compound	space group	case	theory	remark	result
Cu2Ag7	P-31m, #162	P = 12 GPa	hybrid DFT (HSE06)	-	D(E) averaged from about 0.2 eV below to about 0.2 eV above E_F 0.192 states/eV per atom
Y2MgRh4Si3	P-4m2	-	DFT (r2SCAN)	metallic, and in good metals electrons carry most of the heat	Pugh's ratio B/G 3.60; P-wave velocity V_P 5.45 km s⁻¹; sound velocity v_T (shear mode) 2.45 km s⁻¹; v_m 2.77 km s⁻¹; θ_Debye 321 K; κ_ph,min 0.88 W/m·K
SrAuGa	P213	-	r2SCAN+rVV10	-	theoretical density 7.62 g cm⁻³; formation energy ΔE_cp relative to the most competing phases 38 meV atom⁻¹; cohesive energy 3.61 eV per atom; D(E_F) 0.23 per eV per atom
Bi4InS7	Cm, #8	-	G₀W₀@r2SCAN	-	excited-electron lifetime at 2 eV from one-shot GW 3.6 fs; G₀W₀ IMFP for 2 eV electrons 0.9 nm; G₀W₀ IMFP for 5 eV electrons 0.8 nm; G0W0 hole lifetime at 2 eV 16.7 fs; hole IMFP at 2 eV (G0W0) 2.9 nm
SnS2	R-3m	N on S's site, site 6c at 0 0 0.14	hybrid DFT (HSE06)	-	(2+/+) double donor level above the valence band 0.41 eV; (2+/+) double donor level below the conduction band 1.86 eV; (+/0) donor level above the valence band 0.93 eV; donor ionization energy (+/0) 1.33 eV; acceptor ionization energy (0/-) 1.36 eV; (0/-) acceptor level below the conduction band 0.91 eV
Zr2GaSb	P21/m, #11	-	DFT (r2SCAN)	-	free-carrier plasma frequency 2.83 eV; v_F,rms 4.34 ×10⁵ m/s; ρ·λ 28.9 ×10⁻¹⁶ Ω m²; ħω_p,min 2.68 eV; max. plasma freq. 2.91 eV; figure of merit ρλ along the optimal transport axis 27.6 ×10⁻¹⁶ Ω m²
InGaZnO4	P2/m	Li on Zn's site next to a vacancy of In, an ordered alloy	hybrid DFT (HSE06)	Li_Zn–v_In(+1) can rearrange into a lower defect; the host may rearrange around Li_Zn–v_In(+1); a lower state of Li_Zn–v_In(+1) may be missing; Li_Zn–v_In(0) can rearrange into a lower defect; the host may rearrange around Li_Zn–v_In(0); Li_Zn–v_In can rearrange into a lower defect	(+/0) donor level above the valence band 0.36 eV; donor ionization energy (+/0) 2.63 eV
TaNb3Zn4	I4mm, #107	-	HSE03	-	mean atomic volume 17.0 A^3/atom
SrTaN2	R-3m, #166	-	DFT (r2SCAN)	-	mean atomic volume 13.2 A^3/atom
Zr2Ni2SnSb	I-42d, #122	-	DFT (r2SCAN)	-	E_f -0.74 eV per atom
BaPbBiTaO6	Cm, #8	-	GW (G₀W₀@HSE06)	-	calculated minimum vertical band gap 3.374 eV
Cu2GeTe3	Imm2, #44	under biaxial strain of -2% in the (010) plane	PET-MAD-S 1.6 (machine-learned potential)	without LO-TO splitting	highest optical phonon frequency at Γ 218 cm^-1
Ni2SbAs	Pmmn, #59	-	DFT (r2SCAN)	-	net magnetic moment μ 0.00 μ_B/atom
Sr2NiIrO6	P1, #1	-	r2SCAN+U	-	d_NN(Ir–O) 1.92 Å; d_NN(Ni–O) 2.03 Å; d_NN(Sr–O) 2.49 Å
Ti9NbZn2	P4/mmm	-	DFT (r2SCAN)	-	magnitude of C_Q(Zn) 2.65 MHz; highest-frequency Zn NQR line 0.794 MHz
Ca2AlTaO6	Fm-3m, #225	-	SevenNet-l3i5 (machine-learned potential)	-	polycrystalline longitudinal sound velocity 7.586 km s⁻¹; polycrystalline transverse sound velocity 4.244 km s⁻¹; Θ_D (elastic) 621.2 K